Computed values

| formula | symmetry | functional | static dielectric constant |
|---|---|---|---|
| NaPr2(SO4)2F3 | C2/c | r2SCAN | 9.3 |
| RbLi2SeCl | I4mm, no. 107 | PBEsol | 8.6 |